Calculated properties

We ran HSE on In₂Ga₂S₅Se (C2) (remark: without LO-TO splitting) and found that its highest phonon wavenumber at q = 0 (without LO–TO splitting) is 353 cm^-1. We ran HSE on Ca₄P₆O₁₉ (P1̄) and found that its theoretical E_gap is 7.4 eV. When GeSi₄C₅ (P3m1) (cell parameters taken from SnSi₄C₅) is calculated with r²SCAN, the K0 is 164 GPa. When RbK₂TbV₂O₈ (P3̄m1) is calculated with r²SCAN, the density-of-states mass of conduction electrons is 2.6 m₀, the conduction-band effective DOS at room temperature is 1.1e+20 per cm³, the energy separation to the next conduction band is 0.00 eV, the hole mass is 3.7 m₀, the density-of-states mass md* for holes is 10 m₀ and the hole effective density of states (Nv) at room temperature is 8.2e+20 per cm³.